Simulation summary

Task: estimate the r²SCAN result for tetragonal Sr2Mg3Zn4Al [P-4m2, No. 115].
Answer: unit cell volume (10 atoms) 232.1 Å³

Task: estimate the rigid-ion Morse (force field) result for tetragonal GeSi3O8 [P-4, No. 81] (remark: doubtful).
Answer: unit-cell volume 215.1 Å³, number of formula units Z 1 and volume per atom 17.93 Å³

Task: estimate the r2SCAN+U result for monoclinic TlCuGaF6 [C2, No. 5].
Answer: volume of the unit cell 289.6 Å³ and number of atoms in the cell 18

Q: What does PBE+U give for tetragonal CsRb4Fe3O6 [I-42d, No. 122]?
A: The unit-cell volume (Z = 4) is 1195 Å³.

Q: What does rVV10 give for orthorhombic SbB3N4 [Amm2, No. 38]?
A: The unit-cell volume (32 atoms) is 434.8 Å³ and the volume per atom is 13.59 Å³.

Q: What does r²SCAN give for monoclinic Sr4MgZnSb4 [Cm, No. 8]?
A: The cell volume is 665.9 Å³, the number of formula units Z is 2 and the volume per atom is 33.29 Å³.

Task: estimate the r²SCAN result for tetragonal TiTa2W5Hg [P4/nmm, No. 129].
Answer: unit cell volume (Z = 4) 609.5 Å³

Q: What does LDA+U give for K2CdCl2Br2 [I4/mmm]?
A: The cell volume is 408.2 Å³ and the number of formula units Z is 2.

Task: estimate the SCAN+rVV10 result for CdHfN2 [P3m1].
Answer: cell volume V 53.69 Å³, number of atoms in the cell 4 and volume per atom 13.42 Å³

Task: estimate the r2SCAN+rVV10 result for orthorhombic Hf2ZrN4 [Pnma, No. 62].
Answer: unit cell volume 322.0 Å³ and number of formula units Z 4

Q: What does r²SCAN give for rock-salt hafnium monocarbide?
A: The cell volume is 100.5 Å³ and the number of formula units Z is 4.

Task: estimate the GGA-PBEsol result for tetragonal ZrAu2 [I4/mmm, No. 139].
Answer: unit cell volume (6 atoms) 109.4 Å³ and volume per atom 18.24 Å³

Task: estimate the rev-vdW-DF2 result for tetragonal thallium(I) fluoride [P4/nmm, No. 129].
Answer: volume of the conventional unit cell 92.76 Å³ and number of formula units Z 2

Task: estimate the r2SCAN+rVV10 result for triclinic RbTlCuBr6 [P1, No. 1].
Answer: cell volume (Z = 1) 296.6 Å³

Task: estimate the vdW-DF result for hexagonal TaAl [P-6m2, No. 187].
Answer: unit cell volume 35.43 Å³ and number of formula units Z 1

Q: What does GGA-PBE give for Fe5Ni2 [C2/m]?
A: The cell volume is 161.4 Å³ and the number of formula units Z is 2.

Task: estimate the r2SCAN+rVV10 result for orthorhombic NaAlF4 (sodium tetrafluoroaluminate) [Cmc21, No. 36].
Answer: unit cell volume (24 atoms) 278.2 Å³

Q: What does r²SCAN give for In8W(PF6)7F6 [P-1]?
A: The conventional cell volume is 977.3 Å³, the number of formula units Z is 1 and the volume per atom is 15.27 Å³.

Q: What does GGA-PBEsol give for trigonal MoPt [P-3m1, No. 164]?
A: The unit cell volume (8 atoms) is 122.3 Å³.

Q: What does r²SCAN give for Mg3InGa8 [P3m1]?
A: The unit-cell volume (12 atoms) is 229.1 Å³.

Task: estimate the GGA-PBE result for trigonal PdPtSbBi [P3m1, No. 156].
Answer: volume of the unit cell (4 atoms) 89.57 Å³ and volume per atom 22.39 Å³

Task: estimate the HSE result for tetragonal Y3PtNi2 [P4/mmm, No. 123].
Answer: conventional cell volume 119.5 Å³ and number of atoms in the cell 6

Q: What does r²SCAN give for monoclinic LaY3Sc4O12 [Pm, No. 6]?
A: The unit cell volume is 250.6 Å³ and the number of atoms in the cell is 20.

Q: What does GGA-PBEsol give for body-centered cubic rubidium?
A: The volume of the conventional unit cell (2 atoms) is 172.3 Å³ and the volume per atom is 86.17 Å³.